Simulation summary

With PET-OMat-S (machine-learned potential), we obtain for Ti$_2$CoZn [P4/mmm] a conventional cell volume (4 atoms) of 57.40 Å³ and a volume per atom of 14.35 Å³. With r2SCAN meta-GGA, we obtain for BaCaAl$_4$O$_8$ [Pm] a cell volume V of 158.0 Å³, a number of atoms in the cell of 14 and a volume per atom of 11.28 Å³. With DFT (PBEsol), we obtain for Co$_2$PdMn$_4$ [I4mm] (remark: not the ground state; doubtful) a unit cell volume of 153.4 Å³ and a number of atoms in the cell of 14. With DFT (PBEsol), we obtain for RbKAs$_2$F$_{12}$ [P$\bar{1}$] a unit cell volume of 242.9 Å³ and a number of formula units Z of 1. Calculations on Al4BAs5 [R3m] with rev-vdW-DF2 yield a volume of the conventional unit cell (hexagonal axes) of 650.5 Å³, a number of atoms in the cell of 30 and a volume per atom of 21.68 Å³. Calculations on BaHf2SnS6 [P21/m] with r²SCAN+rVV10 yield a volume of the conventional unit cell of 470.0 Å³ and a number of formula units Z of 2. Calculations on InGa2F9 [P-3c1] with r2SCAN meta-GGA yield a unit-cell volume of 298.8 Å³ and a number of atoms in the cell of 24. With r²SCAN+rVV10, we obtain for alpha-silicon nitride a volume of the unit cell of 291.5 Å³, a number of formula units Z of 4 and a volume per atom of 10.41 Å³.